First-principles data

When RhSiSe in Pbca is calculated with r2SCAN+rVV10, the atomic volume is 17 A^3/atom. We ran r2SCAN+rVV10 on UOBr4 in I4/m and found that its theoretical direct gap Eg^dir is 1.15 eV and its theoretical SOC-corrected band gap is 0.84 eV. When cubic ZrRu(110) on a hexagonal LiPd(101̄0) substrate is calculated with r2SCAN+rVV10, the W_sep is 3.60 J/m², the shortest interatomic distance across the interface is 2.60 Å and the work function difference (ZrRu minus LiPd) is -0.31 eV. When Tb₃Al₂ (100) in P4₂/mnm, tetragonal (outermost layer 2 Al, subsurface Tb and, on the other side, outermost layer 2 Tb, subsurface 2 Al) is calculated with DFT-r2SCAN, the surface energy γ̄ (mean of top and bottom surfaces) is 1.17 J/m² and the mean tensile surface stress τ (in-plane average) is 0.8 N/m. We ran DFT-r2SCAN on Ca₂Ir₃PtSi₄ in P4̄m2, tetragonal and found that its elastic tensor component C11 is 195 GPa, its elastic tensor component C12 is 149 GPa, its elastic tensor component C13 is 134 GPa, its elastic tensor component C33 is 226 GPa, its elastic tensor component C44 is 61.1 GPa and its elastic tensor component C66 is 69.3 GPa. When YAg₂GeSe₄ in Cm, monoclinic is calculated with DFT-r2SCAN, the Ag 4d PDOS at EF (states/eV/Ag atom) is 0.18, the Y 4d PDOS at EF (states/eV/Y atom) is 0.12, the Ge 4s PDOS at EF (states/eV/Ge atom) is 0.25, the Ge 4p PDOS at EF (states/eV/Ge atom) is 0.15 and the Se 4p PDOS at EF (states/eV/Se atom) is 0.37. We ran DFT-HSE06 on GaNbV₂O₈ in Cm, monoclinic and found that its theoretical direct gap Eg^dir is 2.66 eV, its density ρ is 4.54 g cm⁻³ and its decomposition energy (negative if stable) is 34 meV per atom. When MgSiF₆ in Fm3̄m, cubic is calculated with r2SCAN + SOC, the split-off energy Δso is 0.034 eV, the valence-band spin splitting is 0.00 meV, the valence-band spin-splitting constant is 0.00 eV Å, the conduction-band spin splitting is 0.00 meV and the CB spin-splitting coefficient α is 0.00 eV Å. We ran DFT-r2SCAN on Ru₅Al₄Si in P4/mmm, tetragonal and found that its DOS at EF is 0.66 per eV per atom. We ran r2SCAN and r2SCAN+rVV10 on C₁₂H₂₂CaO₁₄ in C2, monoclinic (remark: signs depend on the cell's orientation) and found that its Pockels coefficient r63 is -0.03 pm/V and its Pockels coefficient r12 is 0.02 pm/V. We ran GW (G0W0@PBE) on BaTiTe3 in P3m1 and found that its theoretical direct band gap is 0.928 eV. When Sr₂Ti₇O₁₆ in R3̄, rhombohedral is calculated with r2SCAN shifted to the HSE06 gap, the ordinary refractive index at 589 nm is 2.39 and the refractive index at 589 nm for light polarized along c is 2.50. When Cr32N3 in P2/m is calculated with DFT-r2SCAN, the atomic volume is 12 A^3/atom. We ran DFT-r2SCAN on Ti₂Mn₂Fe₂GaAl in P4̄m2, tetragonal and found that its spontaneous magnetization is 0.88 T and its spin polarization at the Fermi level is 1 %. When Sc₂CCl₂ in R3̄m, rhombohedral is calculated with LAK, the theoretical E_gap is 1.3 eV. We ran r2SCAN+rVV10 on the HfSe₂/PtTe₂ vdW heterojunction (remark: unreliable, as it has next to no gap) and found that its interlayer binding energy is 14.5 meV/Å², its d_int is 3.58 Å and its interfacial dipole is 0.148 eV. When MnNb2O6 in Pbcn is calculated with revPBE+D3 (remark: D3 may have made this false; of the electrons alone, at long wavelengths), the n is 2.65 and the birefringence Δn is 0.157. When K2Mg(SeO3)2 in R-3m is calculated with DFT-r2SCAN, the formation energy per atom is -1.7 eV/atom. When Ag₃BiS₄ in I4̄2m, tetragonal is calculated with DFT-PBEsol (remark: without LO-TO splitting), the top zone-centre optical mode is 261 cm-1. We ran B3LYP on In₄AsP₃ in Amm2, orthorhombic and found that its theoretical E_gap is 0.9 eV. We ran DFT-r2SCAN on Gd(SeO₃)Cl in Pnma, orthorhombic and found that its mean net atomic charge of Gd from Bader analysis is 2.24 e, its mean net atomic charge of Se from Bader analysis is 2.13 e, its mean net atomic charge of Cl from Bader analysis is -0.76 e and its mean net atomic charge of O from Bader analysis is -1.20 e. When Zn₃BeTe₄ in P4̄3m, cubic is calculated with r2SCAN+rVV10, the theoretical E_gap is 2.3 eV. When Ba₃Fe₂WO₉ in P6₃/mmc, hexagonal is calculated with DFT-r2SCAN, the modulus of rigidity is 74 GPa and the Young's modulus E is 188 GPa. We ran HSE06 + SOC on conduction electrons in Bi₃In₅S₁₂ in C2/m, monoclinic and found that its maximum S²σ/τ at room temperature is 6.7 ×10¹⁰ W/(m K² s), its maximum S²σ/τ at 600 K is 12 ×10¹⁰ W/(m K² s) and its maximum S²σ/τ at 900 K is 16 ×10¹⁰ W/(m K² s). We ran r2SCAN+rVV10 on CdMnAl₄Se₈ in P4̄, tetragonal and found that its Vzz(Cd) is 2.25 ×10²¹ V/m², its (Vxx − Vyy)/Vzz at the Cd site is 0.00, its Vzz(Mn) is 1.82 ×10²¹ V/m², its (Vxx − Vyy)/Vzz at the Mn site is 0.00, its absolute value of the nuclear quadrupole coupling constant of manganese is 14.5 MHz and its highest ν_NQR(Mn) is 4.36 MHz. When Cs₂PBr₅ in I4mm, tetragonal is calculated with r2SCAN, static, by perturbation theory, the static powder SHG coefficient is 1.52 pm/V and the largest zero-frequency second-harmonic coefficient d for co-polarized fields is 2.79 pm/V. Experiment gives unstrained NiAl3 (Pnma) a band gap of 0 eV (metallic, no gap). When NiAl₃ in Pmmm, orthorhombic (+0.8% biaxial strain in the (001) plane) is calculated with DFT-PBEsol, the theoretical E_gap is 0.0 eV. When DyAlGe in Cmcm, orthorhombic is calculated with DFT-r2SCAN, the worst-axis ρ0λ is 30.0 ×10⁻¹⁶ Ω m². We ran DFT-HSE06 on In_N in zinc-blende InN (remark: further charges may be stable) and found that its E(+3/+4) - E_VBM is 0.38 eV, its E_CBM - E(+3/+4) is 0.09 eV, its E(+2/+3) - E_VBM is 0.42 eV, its E_CBM - E(+2/+3) is 0.05 eV, its E(+1/+2) - E_VBM is 0.45 eV and its E_CBM - E(+1/+2) is 0.02 eV. We ran DFT-r2SCAN on Zr₂Ti₂Si₃ in C2/m, monoclinic and found that its atomic volume is 17 A^3/atom. We ran r2SCAN+rVV10 on SrTeSe₂ in Pm, monoclinic and found that its energy above the ground-state hull is 62 meV per atom, its cohesive energy is 3.62 eV/atom, its density ρ is 5.03 g cm⁻³ and its formation energy with SOC is -1.153 eV/atom. We ran r2SCAN+SOC on Te_Sb (next to 3 Al and 1 Ga) in Ga₆AlAs₅Sb₂ in P1, triclinic (1 in 6) (remark: doubtful: it includes the strain energy of another functional's geometry) and found that its substitution energy is 0.2 eV.